[r2SCAN+rVV10] Ra2PCl (R-3m): field gradient Vzz (Ra) = 13.4 ×10²¹ V/m², field gradient's asymmetry (Ra) = 0.00, field gradient Vzz (P) = 1.13 ×10²¹ V/m², field gradient's asymmetry (P) = 0.00, field gradient Vzz (Cl) = -1.13 ×10²¹ V/m², field gradient's asymmetry (Cl) = 0.00
[DFT (r2SCAN)] Au2Sc3Y (Pmc21): field gradient Vzz (Y) = -2.09 ×10²¹ V/m², field gradient's asymmetry (Y) = 0.67
[DFT (r2SCAN)] VCr2Se4 (C2/m): field gradient Vzz (Cr) = -0.82 ×10²¹ V/m², field gradient's asymmetry (Cr) = 0.92, quadrupole coupling size (Cr) = 2.98 MHz, highest NQR line (Cr) = 1.69 MHz, field gradient Vzz (V) = -1.21 ×10²¹ V/m², field gradient's asymmetry (V) = 0.75
[r2SCAN+U+rVV10] VTl2LiCl5 (Cmc21): field gradient Vzz (Li) = 0.103 ×10²¹ V/m², field gradient's asymmetry (Li) = 0.63, quadrupole coupling size (Li) = 0.100 MHz, highest NQR line (Li) = 0.053 MHz, field gradient Vzz (V) = -1.43 ×10²¹ V/m², field gradient's asymmetry (V) = 0.71